{"compound": "ordered ScSb₀.₂₅As₀.₇₅", "space_group": "No. 221", "method": "r²SCAN+rVV10", "density [g/cm³]": 5.05, "energy above competing phases [meV/atom]": 55, "cohesive energy [eV/atom]": 5.03, "states at Fermi level [per eV per atom]": 0.12}
{"compound": "B1 Ir1 Mg1", "space_group": "No. 180", "method": "r²SCAN+rVV10", "density [g/cm³]": 10.03, "energy above competing phases [meV/atom]": -4, "cohesive energy [eV/atom]": 5.71, "states at Fermi level [per eV per atom]": 0.24}
{"compound": "a-Se-Ge-Ga (20 at.% Ge and 5 at.% Ga, balance Se)", "method": "r²SCAN+rVV10", "remark": "a learned potential made the glass", "density [g/cm³]": 4.22}
{"compound": "Ge1 Se1", "space_group": "No. 166", "method": "r²SCAN+rVV10", "density [g/cm³]": 5.30, "cohesive energy [eV/atom]": 3.62, "lab value": "Ge1 Se1 (Pnma): cohesive energy 642 kJ/mol (heats of formation); Ge1 Se1 (orthorhombic, Pnma): density 5.6 g/cm³ (298 K)"}
{"compound": "Ba1 Cu1 F7 In1", "space_group": "No. 15", "method": "r2SCAN meta-GGA", "density [g/cm³]": 5.23, "energy above competing phases [meV/atom]": 9, "cohesive energy [eV/atom]": 4.38}
{"compound": "In2TeO6", "space_group": "P321", "system": "no spin", "method": "r2SCAN meta-GGA", "density [g/cm³]": 6.76, "cohesive energy [eV/atom]": 4.26}
{"compound": "Au2 Ba1 Se4 Si1", "space_group": "No. 23", "method": "r²SCAN+rVV10", "density [g/cm³]": 6.74, "energy above competing phases [meV/atom]": 26, "cohesive energy [eV/atom]": 4.03}
{"compound": "Ge3 Y2", "space_group": "No. 2", "method": "r2SCAN meta-GGA", "density [g/cm³]": 6.08, "energy above competing phases [meV/atom]": 30, "cohesive energy [eV/atom]": 4.78, "states at Fermi level [per eV per atom]": 0.36}
{"compound": "Ge1 Mn1 Te3", "space_group": "No. 12", "method": "r2SCAN meta-GGA", "density [g/cm³]": 5.60, "energy above competing phases [meV/atom]": 5, "cohesive energy [eV/atom]": 3.05, "states at Fermi level [per eV per atom]": 0.41}
{"compound": "Al1 Tc3 W2", "space_group": "No. 123", "method": "r2SCAN meta-GGA", "density [g/cm³]": 12.90, "energy above competing phases [meV/atom]": -38, "cohesive energy [eV/atom]": 6.65, "states at Fermi level [per eV per atom]": 0.37}
{"compound": "Sr2Mg6IrPt", "space_group": "Fm-3m", "method": "r2SCAN meta-GGA", "density [g/cm³]": 4.49}
{"compound": "Ca2Al2SiO7", "space_group": "P21", "method": "r2SCAN meta-GGA", "density [g/cm³]": 3.06, "energy above competing phases [meV/atom]": -1, "cohesive energy [eV/atom]": 6.31, "lab value": "Ca2Al2SiO7 (gehlenite, P-421m): density 3.054 g/cm³ (from X-ray cell)"}
{"compound": "Cu2 O7 P1 V1", "space_group": "No. 2", "method": "r²SCAN+U+rVV10", "density [g/cm³]": 4.07}
{"compound": "As4 Ca5 P4", "space_group": "No. 12", "method": "r²SCAN+rVV10", "density [g/cm³]": 3.38, "energy above competing phases [meV/atom]": -4, "cohesive energy [eV/atom]": 3.94}
{"compound": "a-Te-Se-P (46 at.% Se and 5 at.% P, balance Te)", "method": "r²SCAN+rVV10", "remark": "a learned potential made the glass", "density [g/cm³]": 5.06}
{"compound": "amorphous Co90P10", "method": "r2SCAN meta-GGA", "remark": "a learned potential made the glass", "density [g/cm³]": 8.519, "mean coordination": 12.39, "mean bond length [Å]": 2.491, "formation energy [eV/atom]": 0.009}
{"compound": "amorphous zirconium hafnium lead oxide (Hf/(Zr+Hf+Pb) = 0.27, Pb/(Zr+Hf+Pb) = 0.26)", "method": "r²SCAN+rVV10", "remark": "a learned potential made the glass", "density [g/cm³]": 7.276, "Young's modulus [GPa]": 88.4, "mean coordination of the cations": 5.98, "mean bond length [Å]": 2.194, "formation energy [eV/atom]": -3.20}
{"compound": "K2Ba5Nb8O26", "space_group": "Immm", "method": "r2SCAN meta-GGA", "density [g/cm³]": 5.21, "energy above competing phases [meV/atom]": 24, "cohesive energy [eV/atom]": 6.39}
{"compound": "Ni2 O7 V2", "space_group": "No. 43", "method": "r²SCAN+U", "density [g/cm³]": 3.90, "energy above competing phases [meV/atom]": 65}
{"compound": "Hg5 La1 Sr4", "space_group": "No. 123", "method": "r2SCAN meta-GGA", "density [g/cm³]": 8.025, "mean distance to the nearest neighbour [Å]": 3.406, "lattice constant a [Å]": 3.952, "lattice constant c [Å]": 19.77, "mean distance from the Hg site to its first shell of neighbours [Å]": 3.540}
{"compound": "Fe1 Nd3 O6", "space_group": "No. 36", "method": "r²SCAN+U", "density [g/cm³]": 6.46, "energy above competing phases [meV/atom]": 9}
{"compound": "Mg2 Rh1 Si1", "space_group": "No. 194", "method": "r2SCAN meta-GGA", "density [g/cm³]": 4.47, "energy above competing phases [meV/atom]": -24, "cohesive energy [eV/atom]": 3.97, "states at Fermi level [per eV per atom]": 0.19}
{"compound": "amorphous hafnium yttrium oxide (Hf₀.₉₅Y₀.₀₅O₁.₉₇₅)", "method": "r²SCAN+rVV10", "remark": "a learned potential made the glass", "density [g/cm³]": 9.208, "Young's modulus [GPa]": 139.138, "mean coordination of the cations": 6.394, "mean bond length [Å]": 2.112, "formation energy [eV/atom]": -3.731}
{"compound": "CsHf3Bi4Sb", "space_group": "P6/mmm", "method": "r2SCAN meta-GGA", "density [g/cm³]": 8.91, "energy above competing phases [meV/atom]": 10, "cohesive energy [eV/atom]": 3.88, "states at Fermi level [per eV per atom]": 0.43}